Calculated properties

- TiFeSe2F2 (Pm, #6): DFT-HSE06 largest spin moment on one atom 3.531 μB
- NiZrO3 (R-3, #148), biaxially strained by +1.5% in the (10-10) plane, cell otherwise fixed: DFT (LDA) largest spin moment on one atom 1.517 μB
- FeAsO4 (Pmn21), (100) surface, 8.7 Å film: DFT-PBEsol (remark: not the ground state) largest spin moment on one atom 3.962 μB
- TiMn2S6 (C2/m, #12): r2SCAN+rVV10 largest spin moment on one atom 3.117 μB
- Ce2Se2BrCl (P-4m2), 1 + 1 superlattice: DFT-PBEsol largest spin moment on one atom 0.883 μB
- hexagonal gadolinium oxide: DFT-r2SCAN largest spin moment on one atom 6.752 μB
- Mg2MnCl6 (C2/m, #12), moments aligned ferromagnetically: DFT-PBEsol largest spin moment on one atom 4.322 μB
- manganese hexafluorotitanate (MnTiF6) (Fm-3m, #225): PBEsol+U largest spin moment on one atom 4.593 μB
- Fr2CuCl5 (P4/mmm, #123), -0.75% isotropic strain within the (001) plane: DFT-r2SCAN (remark: doubtful: the k-mesh, or the interpolation on it, may be too coarse) largest spin moment on one atom 0.521 μB
- TiVPtS6 (Cm, #8), at the lattice parameters of TiVPtSe6: rev-vdW-DF2 largest spin moment on one atom 0.990 μB